Simulation summary

Within MACE-MPA-0 (machine-learned potential), L10 TiGa is found to have a C44 of 110.9 GPa, a VRH Poisson's ratio of 0.256, a polycrystalline longitudinal elastic wave velocity vl of 5.913 km s⁻¹, a shear sound speed (polycrystalline) of 3.387 km s⁻¹ and an elastic Debye temperature θD of 447.3 K.
CuNiAl2 in Fm-3m was studied in PBEsol, where its incompressibility equals 154 GPa.
SnGeO4 in Pnc2 was studied in PBEsol, where its theoretical maximum gap around the Fermi energy equals 1.347 eV and its theoretical E_gap (HOMO-LUMO) equals 1.347 eV.
Within PBE, the (010) surface of Mg2CdO3 in Immm (9.0 Å thin film) is found to have a theoretical minimum direct energy gap of 1.748 eV.
Within r2SCAN, HfZrO4 in P-4m2 is found to have a ρ of 8.28 g cm⁻³ and an energy above the lowest-energy combination of other phases of 39 meV per atom.
Within r2SCAN, Mn3As2 in Pmc21 is found to have an average volume per atom of 17.7 A^3/atom.
Ta2VN3 in P-62m was studied in r2SCAN, where its incompressibility equals 325 GPa.
zinc phosphorus triselenide in R-3 was studied in r2SCANh, where its magnetic moment per atom equals 0.00 Bohr magnetons per atom.
bcc molybdenum ((001)-plane biaxial strain: +1.6%, cell clamped out of plane) was studied in PET-OMat-S (machine-learned potential), where its strain energy Es equals 14.11 meV per atom and its half-trace of the in-plane stress tensor (compression negative) equals 8.611 GPa.
Within r2SCAN+D4, CdUO4 in Cmmm is found to have a ρ of 8.11 g cm⁻³ and an energy above the lowest-energy combination of other phases of -62 meV per atom.
K3Ag4O8 in Cmmm was studied in r2SCAN, where its formation energy from the elements equals -0.58 eV per atom.
Within r2SCAN, terbium manganite in Cmcm (remark: 4f moments left out; the magnetic order is undecided) is found to have a site magnetic moment (max.) of 3.25 μB, a magnetisation μ0M of 0.85 T, a spin polarization ratio at the Fermi energy (absolute value) of 100 % and an energy advantage of parallel spin alignment over the best alternative arrangement of -1 meV per magnetic atom.
TiVAs2 in P-3m1 (j: 0.35, double counting: fixed, kelvin: 600) was studied in PBEsol+DMFT at 600 K with J = 0.35 eV and a fixed double counting, where its magnetic-ion character at the poorer band edge in DMFT, set to 0 if gapless or if a wide band determines the gap equals 0.0 %.
Within the Bethe-Salpeter equation (on r2SCAN's bands), In(NH3)2F3 in C2/m is found to have a total oscillator strength per unit volume of the lowest-energy bright exciton of 3.37 per nm³, an E(S1) − E(T1) of 662.3 meV, an oscillator strength of the first bright exciton along its strongest polarization direction of 10.1 per nm³, a BSE binding energy of the lowest singlet exciton of 1.286 eV and an energy offset ΔE of the lowest optically bright exciton from the lowest singlet state of 298 meV.
Within PBE+D3(BJ), a 2D sheet of ordered AlTe0.5Se0.5 (bilayer, one layer rotated by 180°, Se at the hollow site) is found to have an interlayer binding energy of the bilayer of 0.275 J m-2.
Within r2SCAN, RhIrGa2 in Fm-3m is found to have a theoretical band-gap energy of 0.00 eV.